DFT results

r2SCAN predicts that Mn3C (Cmcm) has an energy above hull of 137 meV/atom, a cohesive energy of 4.26 eV/atom, a states at Fermi level of 0.60 per eV per atom, an unenhanced Sommerfeld coefficient of 5.60 mJ/(mol K²) and a density of 6.90 g/cm³. Measurements on Mn3C (Pnma) find a density of 7.53 g/cm³ (X-ray). r2SCAN gives Mn2PdPt9 (#123) an energy above hull of 0.0 meV/atom, a cohesive energy of 5.50 eV/atom, a states at Fermi level of 0.78 per eV per atom, an unenhanced Sommerfeld coefficient of 22.1 mJ/(mol K²), a density of 18.15 g/cm³ and a formation energy with spin-orbit coupling of -0.344 eV/atom. r2SCAN predicts that gamma-CaSO4 (#180) has an isochoric heat capacity (50 K) of 18.0 J/(mol K), an isochoric heat capacity (100 K) of 47.4 J/(mol K), an isochoric heat capacity (200 K) of 79.2 J/(mol K), an isochoric heat capacity (298 K) of 98.4 J/(mol K), an isochoric heat capacity (600 K) of 128.4 J/(mol K) and an isochoric heat capacity (1000 K) of 141.0 J/(mol K). When CaSO4 (P6222) is measured, the heat capacity is 99.6 J/(mol K) (soluble β, 298.15 K). PBEsol+DMFT gives HfTi2IrAu2Al3 (#38) an electronic heat capacity coefficient γ of 15.309 mJ/(mol K²). PBEsol+DMFT gives V5Ga (#65) an electronic heat capacity coefficient γ of 20.040 mJ/(mol K²). r2SCAN predicts that CuNb3O8 (#14) has an isochoric heat capacity (50 K) of 36 J/(mol K), an isochoric heat capacity (100 K) of 97 J/(mol K), an isochoric heat capacity (200 K) of 185 J/(mol K), an isochoric heat capacity (298 K) of 230 J/(mol K), an isochoric heat capacity (600 K) of 277 J/(mol K) and an isochoric heat capacity (1000 K) of 290 J/(mol K). r2SCAN predicts that Sr2Pt4AgSb3 (#115) has an energy above hull of 0.0 meV/atom, a cohesive energy of 4.47 eV/atom, a states at Fermi level of 0.37 per eV per atom, an unenhanced Sommerfeld coefficient of 8.7 mJ/(mol K²), a density of 10.42 g/cm³ and a formation energy with spin-orbit coupling of -0.755 eV/atom. r²SCAN, harmonic gives Cd3BeTe4 (#215) a ratio of the lowest phonon gap's upper edge to its lower (1 if there is no gap) by r2SCAN of 2.25, a zero-point energy by r2SCAN of 25.3 meV per atom and a vibrational entropy at 298 K by r2SCAN of 339.2 J/(mol K). ab initio molecular dynamics (r²SCAN, at a learned potential's melting point) predicts that NdZn11 (Pm-3m) (temperature: melting, phases: both) has a heat of fusion by ab initio dynamics of 174 kJ/mol, a change of volume on melting of 6.5 %, a density of the melt at the calculated melting point, by ab initio dynamics of 6.58 g/cm³, a mean diffusion coefficient of the melt's atoms at the calculated melting point, by ab initio dynamics of 1.9 10⁻⁵ cm²/s, a density of states at the Fermi level of the melt at the calculated melting point, by ab initio dynamics of 0.34 per eV and atom and a volume of the crystal at the calculated melting point, by ab initio dynamics of 17.06 Å³ per atom. r2SCAN predicts that InPS4 (I-4) has an isochoric heat capacity (50 K) of 39.0 J/(mol K), an isochoric heat capacity (100 K) of 72.6 J/(mol K), an isochoric heat capacity (200 K) of 111.0 J/(mol K), an isochoric heat capacity (298 K) of 128.4 J/(mol K), an isochoric heat capacity (600 K) of 143.4 J/(mol K) and an isochoric heat capacity (1000 K) of 147.6 J/(mol K). PBEsol+DMFT gives Nb3Co8Ni (P3m1) (at 12 GPa) an electronic heat capacity coefficient γ of 61.48 mJ/(mol K²). r²SCAN+U gives corkite (PbFe3(PO4)(SO4)(OH)6) a vibrational entropy (50 K) of 39 J/(mol K), a vibrational entropy (100 K) of 112 J/(mol K), a vibrational entropy (200 K) of 265 J/(mol K), a vibrational entropy (298 K) of 400 J/(mol K), a vibrational entropy (600 K) of 718 J/(mol K) and a vibrational entropy (1000 K) of 996 J/(mol K).